First-principles data

[PET-OMAD-S (machine-learned potential)] MgB2GeO6 (R-3): conventional cell volume (hexagonal axes) = 262.0 Å³, number of atoms in the cell = 30
[r2SCAN+U] KCoSbF6 (P3): conventional cell volume (Z = 1) = 133.9 Å³
[r²SCAN] EuAl2Si2 (P-3m1): conventional cell volume (Z = 1) = 107.2 Å³
[PET-OMat-S (machine-learned potential)] MgMnTi2O6 (R3): conventional cell volume (hexagonal axes, Z = 3) = 326.6 Å³
[GGA-PBEsol] MgCd5S4Se2 (Cm): conventional cell volume (Z = 2) = 610.9 Å³
[HSE] Cr6SnP (Pm-3): conventional cell volume (8 atoms) = 98.18 Å³, volume per atom = 12.27 Å³
[r²SCAN] AgMg3O4 (Pm-3m): conventional cell volume = 81.92 Å³, number of formula units Z = 1
[r²SCAN] Sc2RhAg (P4/mmm): conventional cell volume (Z = 1) = 72.96 Å³